Simulation summary

compound; symmetry; case; lab value; functional; remark; result
CoNi3; Imm2, #44; -; -; r2SCAN meta-GGA; -; V/N 11 Å^3/atom
Cl3NdTb; C2/m, #12; -; -; r²SCAN+rVV10; -; "m*_DOS (electrons) 4.3 m₀; effective density of states in the conduction band at 300 K 2.2e+20 cm^-3; spacing of the two lowest CBs 0.06 eV; effective mass of holes 2.1 m₀; hole DOS mass mdh 4.5 m₀; effective valence band density of states (300 K) 2.4e+20 cm^-3"
CaCu5-type Cu5Sr; -; -; -; r2SCAN meta-GGA; -; "Im ε_inter at ħω = 3 eV 7.2; Im ε_inter at ħω = 5 eV 4.4"
BF3Fe3O3; P63/m, #176; at a temperature of 300 K; -; r²SCAN+U; -; "Λ_median of heat-carrying phonons 33 nm; v_median of heat-carrying phonons 2.8 km s⁻¹; median lifetime of the phonons responsible for heat conduction 10 ps"
CdZn4Se5; R3m; F on Se's site, site 3a at 0 0 0.64, in the growth that favours it most; -; r²SCAN with HSE06 band edges; further charges may be stable; "defect formation energy at the valence band maximum (q = +1) -0.48 eV; defect formation energy at the valence band maximum (q = -1) 1.79 eV"
F2V; P42/mnm, #136; -; -; r²SCAN+U; -; separation of the two highest valence bands in the VBM spin channel 0.19 eV
ordered MnIn0.5Al0.5; P4/mmm, #123; using the Mn2InGa cell parameters; -; r2SCAN meta-GGA; doubtful; lowest q = 0 optical phonon frequency ν_opt (minus sign if imaginary) 104.1 cm^-1
Au3SnSb; P21/m; -; -; r²SCAN+rVV10; -; "Im ε_inter at ħω = 0.5 eV 51; Im ε_inter at ħω = 0.75 eV 38; Im ε_inter at ħω = 1 eV 31; Im ε_inter at ħω = 1.25 eV 27; Im ε_inter at ħω = 1.5 eV 27; Im ε_inter at ħω = 2 eV 19"
CoP3Si3; P21, #4; -; -; r2SCAN meta-GGA; -; "number of electrons in occupied 3d states per Co atom 8.0; DOS-weighted average of E − E_VBM over occupied Co 3d states -1.61 eV; number of electrons in occupied 3p states per Si atom 2.6; number of electrons in occupied 3p states per P atom 3.6; DOS-weighted average of E − E_VBM over occupied P 3p states -3.77 eV"
Cl6GeSnTl2; Cm, #8; -; -; r²SCAN+rVV10; -; me* 1.20 m₀
Sr3Rh6Bi5; Pmmn; -; -; r2SCAN meta-GGA; -; "average net Bader charge per Sr atom 1.38 e; average net Bader charge per Rh atom -0.63 e; average net Bader charge per Bi atom -0.07 e"
CsInSb2As2; C2221; temperature: 300; -; derived from AMSET without the carriers' screening of phonons (r²SCAN's bands fitted to HSE06's, with spin-orbit coupling), and from the phonons' Boltzmann equation (r²SCAN+rVV10); -; peak n-type ZT at 600 K with the lattice thermal conductivity scaled from 300 K 1.26
AgInMg2Se4; Cm, #8; Mg_In center, under the most favorable growth conditions for the defect; -; r²SCAN+rVV10 with HSE06 band edges; further charges may be stable; formation energy ΔEf with the Fermi level at the center of the bandgap 0.29 eV
Cs7SbH2Br2; Imm2; 121Sb Mössbauer spectrum; -; r²SCAN+rVV10; -; "Sb isomer shift relative to InSb 0.36 mm/s; Sb quadrupole coupling constant -1.34 mm/s; principal component of the electric field gradient at the antimony site 3.06 ×10²¹ V/m²; asymmetry parameter η of the Sb EFG tensor 0.19"
NaCl-type SeSr; -; geometry: r2SCAN-rVV10; band gap 3.81 eV (NaCl type, single crystal, 2 K, indirect, X conduction band to Γ valence band); CAM-B3LYP; -; calculated VBM–CBM gap 5.9 eV
AgCrIr2; P4/mmm, #123; -; -; r2SCAN meta-GGA; -; E_f 0.2 eV/atom
IrSn4; P3121, #152; at a temperature of 300 K; -; r2SCAN meta-GGA; -; "50% thermal conductivity accumulation frequency 32 cm^-1; 90% thermal conductivity accumulation frequency 74 cm^-1"
F5FeSr; P21/c, #14; -; -; r²SCAN+U; -; "highest spin moment in any atom-centred sphere 4.06 μ_B; ΔE (lowest non-altermagnetic order minus lowest altermagnetic order) -14 meV per magnetic atom"
Cu2LaO2Se2Y; P4mm, #99; -; -; r2SCAN meta-GGA; -; highest infrared-active longitudinal optical mode frequency 559 cm^-1
Co2In2Pd2SbZr3; I-4m2, #119; double counting: fixed, bands: r2scan, kelvin: 600; -; r²SCAN+DMFT at 600 K with a fixed double counting; -; proportion of states on the magnetic ions at the poorer edge of the DMFT band gap, defined as 0 if the gap is absent or set by a broad band 0.00 %
LiS3Zr2; P6322, #182; non-spin-polarized; -; r2SCAN meta-GGA; -; E_f -1.8 eV/atom
AgCsS3Te; P21/c, #14; -; -; r²SCAN+rVV10; -; "Cs-projected ⟨ωph⟩ 56 cm^-1; Ag-projected ⟨ωph⟩ 70 cm^-1; Te-projected ⟨ωph⟩ 127 cm^-1; S-projected ⟨ωph⟩ 210 cm^-1"
TlAgZrF6; P312; -; -; r2SCAN meta-GGA; -; "m*_DOS (electrons) 0.78 m₀; effective density of states in the conduction band at 300 K 1.7e+19 cm^-3; spacing of the two lowest CBs 1.12 eV; hole DOS mass mdh 32 m₀; effective valence band density of states (300 K) 4.6e+21 cm^-3; VB1–VB2 splitting 0.00 eV"
Sr2MgZr3N6; C2/m; -; -; GGA-PBEsol; -; "harmonic mean of the directional hole effective masses 0.417 m₀; arithmetic mean of the Voigt and Reuss shear moduli 109.0 GPa; E_Hill 268.3 GPa; highest Γ-point phonon frequency of the simulation cell 605.4 cm^-1; Poisson's ratio (Voigt–Reuss–Hill average) 0.231; polycrystalline P-wave velocity 7.393 km s⁻¹"
N2ScZr; P4/mmm, #123; -; -; r2SCAN meta-GGA; -; "line resistivity at 8 nm linewidth and 300 K (square cross-section, r2SCAN with any spin-orbit coupling correction) 19.8 μΩ cm; electron Drude lifetime τD at T = 300 K from r2SCAN, with spin–orbit correction if any 10.3 fs; r2SCAN Ziman electron-phonon resistivity at 77 K, SOC-corrected where applicable 0.56 μΩ cm; plasma frequency (r2SCAN, with any SOC correction) 6.65 eV; d ln ρe-ph/dT at T = 300 K (r2SCAN, SOC-corrected where applicable) 0.482 % per K; resistivity anisotropy ρ_max/ρ_min (r2SCAN, with any spin-orbit correction) 1.09"
monoclinic HfO2; -; (Si_Hf–La_Hf) defect complex; -; PBE0; -; (0/-1) CTL above the VBM 1.62 eV
Ba2CaSr4; C2/m, #12; -; -; r2SCAN meta-GGA; -; density ρ 2.72 g/cm³
Rb2Se2Te; Cmc21, #36; -; -; GW (G0W0@r²SCAN); -; calculated VBM–CBM gap 1.9 eV
Ba3O6PtZn; R-3c, #167; electrons; -; r²SCAN + SOC; The electrons are so heavy that they may hop rather than move in bands, which the calculation assumes; "Seebeck coefficient S at T = 900 K and doping concentration 1e+18 cm⁻³ -859 uV/K; Seebeck coefficient S at T = 900 K and doping concentration 1e+19 cm⁻³ -661 uV/K; Seebeck coefficient S at T = 900 K and doping concentration 1e+20 cm⁻³ -463 uV/K; Seebeck coefficient S at T = 900 K and doping concentration 1e+21 cm⁻³ -263 uV/K"
B2N3Ni2Y3; I4/mmm, #139; -; -; r2SCAN meta-GGA; -; "elastic tensor component C11 314 GPa; elastic tensor component C12 144 GPa; elastic tensor component C13 97.8 GPa; elastic tensor component C33 390 GPa; elastic tensor component C44 111 GPa; elastic tensor component C66 151 GPa"
Bi3InS6; Cmc21, #36; -; -; r²SCAN+rVV10; -; calculated electronic band gap Eg in the nonpolar reference state 0.69 eV
Co2InZr2; P4/mbm, #127; -; -; r2SCAN meta-GGA; -; "combined compliance S11 + S12 (0 K) 5.18 1/TPa; s13(0 K) -2.61 1/TPa; s33(0 K) 8.32 1/TPa"